Simulation summary

At the r²SCAN level, tetragonal ordered LaIn0.8Ga0.2 in P4/mmm, #123 shows an E_above_hull of 32 meV per atom, a cohesive energy of 3.84 eV atom⁻¹, a total DOS at the Fermi energy of 0.44 per eV per atom, a Sommerfeld parameter γ from the bare DOS at E_F of 2.08 mJ/(mol K²) and a D_calc of 6.75 g/cm3.
At the r2SCAN+U level, MgW2O6 in Pmn21 shows an isochoric heat capacity C_V at T = 50 K of 20.7 J/(mol K), an isochoric heat capacity C_V at T = 100 K of 64.8 J/(mol K), an isochoric heat capacity C_V at T = 200 K of 134.1 J/(mol K), an isochoric heat capacity C_V at T = 298 K of 170.1 J/(mol K), an isochoric heat capacity C_V at T = 600 K of 207.0 J/(mol K) and an isochoric heat capacity C_V at T = 1000 K of 217.8 J/(mol K).
According to r²SCAN, CaPdZnGa2 in I-4m2 has an E_above_hull of 42 meV per atom, a cohesive energy of 3.23 eV atom⁻¹, a total DOS at the Fermi energy of 0.44 per eV per atom, a Sommerfeld parameter γ from the bare DOS at E_F of 5.20 mJ/(mol K²) and a D_calc of 6.19 g/cm3.
According to r²SCAN, tetragonal Pt5InGe in P4/mmm, #123 has an E_above_hull of 0.0 meV per atom, a cohesive energy of 5.41 eV atom⁻¹, a total DOS at the Fermi energy of 0.43 per eV per atom, a Sommerfeld parameter γ from the bare DOS at E_F of 7.00 mJ/(mol K²), a D_calc of 16.88 g/cm3 and a ΔE_f with SOC of -0.408 eV atom⁻¹.
At the r²SCAN level, MnNiSb2 in P-3m1 shows an E_above_hull of 74 meV per atom, a cohesive energy of 3.45 eV atom⁻¹, a total DOS at the Fermi energy of 0.57 per eV per atom, a Sommerfeld parameter γ from the bare DOS at E_F of 5.36 mJ/(mol K²), a D_calc of 7.69 g/cm3 and a ΔE_f with SOC of -0.210 eV atom⁻¹.
According to r²SCAN, monoclinic LaY2Ni4Ga2 in C2/m, #12 has an E_above_hull of 8 meV per atom, a cohesive energy of 4.59 eV atom⁻¹, a total DOS at the Fermi energy of 0.67 per eV per atom, a Sommerfeld parameter γ from the bare DOS at E_F of 14.22 mJ/(mol K²) and a D_calc of 6.97 g/cm3.
At the r2SCAN+rVV10 level, orthorhombic Ba2Pd2Bi in Immm, #71 shows an E_above_hull of 78 meV per atom, a cohesive energy of 3.95 eV atom⁻¹, a total DOS at the Fermi energy of 0.46 per eV per atom, a Sommerfeld parameter γ from the bare DOS at E_F of 5.45 mJ/(mol K²), a D_calc of 8.20 g/cm3 and a ΔE_f with SOC of -0.760 eV atom⁻¹.
At the r²SCAN level, monoclinic Zr3NiPd3As4 in Pm, #6 shows an E_above_hull of 19 meV per atom, a cohesive energy of 5.04 eV atom⁻¹, a total DOS at the Fermi energy of 0.14 per eV per atom, a Sommerfeld parameter γ from the bare DOS at E_F of 3.5 mJ/(mol K²) and a D_calc of 8.12 g/cm3.
According to r²SCAN, hexagonal BaZr3N4 in P6_3/mmc, #194 has an E_above_hull of 62 meV per atom, a cohesive energy of 6.46 eV atom⁻¹, a total DOS at the Fermi energy of 0.24 per eV per atom, a Sommerfeld parameter γ from the bare DOS at E_F of 4.56 mJ/(mol K²) and a D_calc of 7.01 g/cm3.
According to r²SCAN, tetragonal Rh4PtZn2Ga in P4/mmm, #123 has an E_above_hull of 107 meV per atom, a cohesive energy of 4.54 eV atom⁻¹, a total DOS at the Fermi energy of 0.90 per eV per atom, a Sommerfeld parameter γ from the bare DOS at E_F of 16.96 mJ/(mol K²), a D_calc of 12.17 g/cm3 and a ΔE_f with SOC of -0.391 eV atom⁻¹.
According to r²SCAN, orthorhombic Nb5Zn in Cmmm, #65 has an E_above_hull of 52 meV per atom, a cohesive energy of 5.62 eV atom⁻¹, a total DOS at the Fermi energy of 0.98 per eV per atom, a Sommerfeld parameter γ from the bare DOS at E_F of 13.86 mJ/(mol K²) and a D_calc of 8.45 g/cm3.
At the r²SCAN level, tetragonal YV2Pd9 in P4/mmm, #123 shows an E_above_hull of 15 meV per atom, a cohesive energy of 4.66 eV atom⁻¹, a total DOS at the Fermi energy of 0.49 per eV per atom, a Sommerfeld parameter γ from the bare DOS at E_F of 13.8 mJ/(mol K²) and a D_calc of 10.31 g/cm3.
At the PBEsol+DMFT level, tetragonal Ba2SrRuO6 in I4/m, #87 (under biaxial strain of -1% in the (001) plane) (remark: not the ground state) shows a Sommerfeld coefficient γ of 68.78 mJ/(mol K²).
At the r2SCAN+rVV10 level, Ge–Si–Te glass (20 at.% Ge, 31 at.% Si and 49 at.% Te) (remark: a learned potential made the glass) shows a vibrational entropy at 300 K of 4.67 k_B per atom and a zero point energy E_ZP of 32.3 meV per atom.
According to r²SCAN, tetragonal La2Ni4Ga3Ge in P-4m2, #115 has an E_above_hull of 24 meV per atom, a cohesive energy of 4.48 eV atom⁻¹, a total DOS at the Fermi energy of 0.66 per eV per atom, a Sommerfeld parameter γ from the bare DOS at E_F of 15.5 mJ/(mol K²) and a D_calc of 7.63 g/cm3.
According to r²SCAN, Ti6ZnIn in P4/mmm has an E_above_hull of 24 meV per atom, a cohesive energy of 4.14 eV atom⁻¹, a total DOS at the Fermi energy of 0.84 per eV per atom, a Sommerfeld parameter γ from the bare DOS at E_F of 15.84 mJ/(mol K²) and a D_calc of 5.66 g/cm3.